DFT results

Formula, Space group, Case, Theory, Remark, Result, measured
Sn4Cu4Ti3, Immm, -, DFT (r2SCAN), -, average atomic basin volume of titanium from Bader analysis 13.0 Å^3; average atomic basin volume of copper from Bader analysis 14.7 Å^3; average atomic basin volume of tin from Bader analysis 23.9 Å^3, -
Magnéli phase V4O7, -, -, DFT-PBE, -, formation energy per atom -2.34 eV atom⁻¹, "formation enthalpy = -2657 kJ/mol, or -2.503 eV/atom (298 K)"
In4Bi2S9, P-3c1, "interstitial H (H_{i}), in the growth regime where the defect forms most readily", r2SCAN with HSE06 band edges, -, defect formation energy of the +1 charge state for EF at the valence band edge -0.12 eV; defect formation energy of the -1 charge state for EF at the valence band edge 2.96 eV, -
hexagonal Mg (0001)/hexagonal MoS2 (0001) junction, -, -, r2SCAN+rVV10, this method failed a lab check: work of separation, work per unit area to separate the interface into two free surfaces 0.678 J m-2, -
OsGd2, I4/mmm, -, r2SCAN+rVV10, -, exfoliation energy normalised by in-plane area 98.08 meV/Å^2, -
Sc6Sb2Te3Se, C2/m, -, DFT (r2SCAN), -, stiffness matrix element C11 143 GPa; stiffness matrix element C12 28.0 GPa; stiffness matrix element C13 31.4 GPa; stiffness matrix element C22 120 GPa; stiffness matrix element C23 61.5 GPa; stiffness matrix element C33 116 GPa, -
CuRhZrMg, F-43m, -, DFT (r2SCAN), -, real relative permittivity (n² − k²) at 633 nm 2.7; imaginary part of the dielectric function at 633 nm 10, -
WMn2B4, Immm, -, DFT (r2SCAN), -, average Bader charge of W 1.20 e; average Bader charge of Mn 0.72 e; average Bader charge of B -0.66 e, -
Lu2O2Se, P-3m1, temperature: 300, Boltzmann equation in r2SCAN+rVV10, -, "average lattice thermal conductivity at 300 K (r2SCAN+rVV10) 16.0 W/m·K; κ_lat along the lowest-conductivity axis (T = 300 K, BTE, r²SCAN) 11.38 W/m·K; ratio of κL in the most conductive direction to that in the least conductive at 300 K (Boltzmann transport, r²SCAN) 1.61; r2SCAN BTE mode-averaged phonon linewidth normalized by frequency at 300 K 0.91 %; wave-like tunneling fraction of the lattice thermal conductivity at 300 K from the Boltzmann transport equation with r2SCAN 0.58 %", -
(001)-oriented Cr3Ba2As2O2 surface, I4/mmm, "As-terminated, with 2 Cr beneath and, on the other side, Ba-terminated, with CrO2 beneath", DFT (r2SCAN), -, mean E_surf 1.10 J m-2; mean direction-averaged surface stress (tensile positive) -0.4 N/m, -
Al2ZnSc, Cmcm, -, DFT (r2SCAN), -, bare conduction-electron plasma energy Ep 4.82 eV; lowest plasmon energy ħω_pl 14.90 eV; localized surface plasmon resonance quality factor −ε1/ε2 at 633 nm 0.07; opaque-surface solar absorptance α_sol 39 %; visible light transmission (VLT) through a 10 nm film 19 %; hyperbolic bandwidth 0.00 eV, -
B2S2O9, C2, -, r2SCAN and r2SCAN+rVV10, -, "ωLO,max 1456 cm⁻¹", -
IrLaSi, P2_13, at 1 gigapascals, DFT-PBEsol, -, density of states within about 0.4 eV of the Fermi energy 0.402 states/eV per atom, -
Bi3Ba5F, I4/mcm, -, r2SCAN+rVV10, -, electron effective mass for density of states calculations 0.50 m0; effective density of states at the conduction band edge at 300 K 8.8e+18 cm^-3; energy separation to the next conduction band 0.06 eV; mh 0.53 m0; DOS effective mass m*_DOS (holes) 0.99 m0; effective density of states in the valence band at 300 K 2.5e+19 cm^-3, -
AlFeNa2O4, P2/m, -, r2SCAN+U shifted to the HSE06 gap, -, threshold energy for direct absorption of 1 per micrometer 3.78 eV; calculated offset of the absorption onset above the band gap 0.70 eV; threshold energy for direct absorption of 10 per micrometer 4.09 eV; direct-transition absorption coefficient α(589 nm) 0.00 per μm; ideal solar cell efficiency for a 0.5 μm thick absorber with direct absorption only 0.6 %, -
Sc4Mo2Ga3C3, C2/c, -, DFT (r2SCAN), -, average Bader charge of Sc 1.61 e; average Bader charge of Mo 0.86 e; average Bader charge of Ga -0.88 e; average Bader charge of C -1.84 e, -
AuAsTe2, P4/mmm, -, r2SCAN+rVV10, -, "ħω_p 8.97 eV; vF,rms 13.0 ×10⁵ m/s; ρλ 8.19 ×10⁻¹⁶ Ω m²; minimum plasma frequency 8.96 eV; ωp,max 8.99 eV; product of resistivity and electron mean free path along the most favourable axis 8.10 ×10⁻¹⁶ Ω m²", -
Ba2GeSb4S10, P4_2/mbc, -, r2SCAN+rVV10, -, m* of holes parallel to the (001) plane 1.3 m0; hole effective mass along the c axis 0.81 m0, -
InPt2Mg3, Fd-3m, -, DFT (r2SCAN), -, DOS at the Fermi level (SOC included) 0.37 per eV per atom, -
VTaC2, Pmmn, -, MACE-MPA-0 (machine-learned potential), -, formation energy per atom -0.53 eV atom⁻¹, -
CoZnCuF6, C2/c, 300 K, r2SCAN+U, -, size of cubic forces relative to harmonic forces in per cent for classical thermal motion 21; four-phonon percentage of the total scattering rate of heat-carrying phonons 7; percent of lattice heat conduction due to interband phonon tunneling 19, -
Ru2CuZn, P4mm, -, DFT (r2SCAN), -, imaginary part of the interband dielectric function at 3 eV 28; imaginary part of the interband dielectric function at 5 eV 6.7, -
chalcopyrite SnMgSb2, -, holes, r2SCAN with spin–orbit coupling, "The undoped crystal's own electrons and holes change the coefficient by 10 μV/K or more up to 10¹⁹ per cm³ at 900 K, and the second set's often at heavier doping and lower temperature too. Those values hang on the gap, and on giving electrons and holes the same relaxation time. r2SCAN usually makes a gap too narrow. HSE06 gives these bands a gap of 0.85 eV", S at carrier concentration 1e+18 cm⁻³ and T = 300 K 400 uV/K; S at carrier concentration 1e+19 cm⁻³ and T = 300 K 224 uV/K; S at carrier concentration 1e+20 cm⁻³ and T = 300 K 91 uV/K; S at carrier concentration 1e+21 cm⁻³ and T = 300 K 28 uV/K, -
Sn2RuLa, P2_1/m, -, DFT (r2SCAN), -, density of states at the Fermi level 0.34 per eV per atom, -